According to r2SCAN+U+rVV10, CuF₂·2H₂O in No. 12 has a volume of the conventional unit cell of 144.4 Å³ and a number of formula units Z of 2.
According to r²SCAN, ZnAgBaP₂ in No. 119 has a volume of the conventional unit cell of 217.8 Å³ and a number of formula units Z of 2.